Ti2NiH2 in I4/mmm was studied in r2SCAN meta-GGA, where its volume of the unit cell equals 96.05 Å³, its number of formula units Z equals 2 and its volume per atom equals 9.605 Å³. Hf3Zr3GaBi2 in P-62m was studied in r2SCAN meta-GGA, where its conventional cell volume equals 201.1 Å³ and its number of formula units Z equals 1. AgLi₂CuS₂ in P6̄m2 was studied in DFT (PBE), where its volume of the unit cell (6 atoms) equals 99.95 Å³. VFeIrBe in F4̄3m was studied in r2SCAN meta-GGA, where its unit cell volume equals 181.6 Å³ and its number of atoms in the cell equals 16. pyrite-type RhS₂ was studied in PET-OMAD-S (machine-learned potential), where its unit cell volume (Z = 4) equals 181.8 Å³ and its volume per atom equals 15.15 Å³. Within EAM (force field), PtAl2 in P-3m1 (remark: doubtful: it relaxed to a cell whose proportions differ from the given one's by over 8%) is found to have a volume of the conventional unit cell of 46.31 Å³ and a number of atoms in the cell of 3. Within r2SCAN meta-GGA, CuW₂O₆ in P1̄ is found to have a unit cell volume of 967.7 Å³ and a number of formula units Z of 8. Ti₃VC₂ in Imma was studied in r2SCAN meta-GGA, where its unit cell volume (24 atoms) equals 301.7 Å³ and its volume per atom equals 12.57 Å³. B1 CdO was studied in vdW-DF-C09, where its volume of the unit cell (8 atoms) equals 102.8 Å³. Within DFT (PBEsol), KLiSn₄I₁₀ in I422 is found to have a unit-cell volume (32 atoms) of 1118 Å³ and a volume per atom of 34.93 Å³. Pt₃Au₂Cu in P3̄m1 was studied in HSEsol, where its unit-cell volume (6 atoms) equals 89.93 Å³. Mn2Ni2PdCu in I4mm was studied in PET-OMat-S (machine-learned potential), where its unit cell volume (24 atoms) equals 308.3 Å³. Within DFT (PBEsol), MgCd2HgS4 in P3m1 is found to have a unit cell volume of 194.7 Å³ and a number of atoms in the cell of 8. Within PET-MAD-S 1.6 (machine-learned potential), GeO₂ in I4̄m2 is found to have a unit cell volume of 407.9 Å³ and a number of atoms in the cell of 24. Within r2SCAN+D4, Cs₃Br₂Cl in Cmcm is found to have a unit cell volume (Z = 4) of 1107 Å³. Within r2SCAN meta-GGA, Zn₂SeO₅ in C2/c is found to have a cell volume V (32 atoms) of 327.0 Å³ and a volume per atom of 10.22 Å³. Within r2SCAN meta-GGA, LaMg₂Si₂ in P4/mmm is found to have a unit cell volume of 108.6 Å³ and a number of formula units Z of 1. CeCo₂P₂ in I4/mmm was studied in MACE-MPA-0 (machine-learned potential), where its cell volume V equals 142.5 Å³, its number of formula units Z equals 2 and its volume per atom equals 14.25 Å³. Mn2SBr2 in P-3m1 was studied in r2SCAN+rVV10, where its conventional cell volume (Z = 1) equals 112.2 Å³. Within r2SCAN+rVV10, Pb₃CdI₈ in R3̄m is found to have a volume of the unit cell (hexagonal axes, 36 atoms) of 1458 Å³. Within r2SCAN meta-GGA, YIn2GaO6 in P-6m2 is found to have a cell volume V of 131.1 Å³, a number of atoms in the cell of 10 and a volume per atom of 13.11 Å³. Co₂PtNi in P4/mmm was studied in EAM (force field), where its unit cell volume equals 46.87 Å³ and its number of atoms in the cell equals 4. Within r2SCAN+rVV10, 3R-MoTe₂ is found to have a conventional cell volume (hexagonal axes, 9 atoms) of 232.4 Å³ and a volume per atom of 25.82 Å³. Within r2SCAN meta-GGA, CdZn₃Se₂Te₂ in Pm is found to have a cell volume V of 216.9 Å³ and a number of atoms in the cell of 8. 10H-SiC in P3m1 was studied in optB86b-vdW, where its volume of the conventional unit cell (Z = 10) equals 209.1 Å³. Within r2SCAN+rVV10, CmS₂Br₂ in C2/m is found to have a unit cell volume (20 atoms) of 685.2 Å³. Zr₅B₂Te in I4/mcm was studied in r2SCAN meta-GGA, where its unit-cell volume (Z = 4) equals 576.3 Å³. Within DFT (PBEsol), SrCaTe₂ in R3̄m is found to have a conventional cell volume (hexagonal axes) of 402.3 Å³ and a number of formula units Z of 3. Within r2SCAN meta-GGA, CaLuO(BO₃) in P2₁/m is found to have a cell volume V of 177.1 Å³, a number of atoms in the cell of 14 and a volume per atom of 12.65 Å³. Cd₃Sn₂Se₃TeS in Cm was studied in DFT (PBEsol), where its unit cell volume (20 atoms) equals 584.8 Å³. Within r2SCAN meta-GGA, MgScZrIr in F4̄3m is found to have a unit-cell volume (Z = 4) of 300.7 Å³. MgSb4Te7 in P-3m1 was studied in optB86b-vdW, where its volume of the unit cell equals 379.9 Å³, its number of formula units Z equals 1 and its volume per atom equals 31.66 Å³.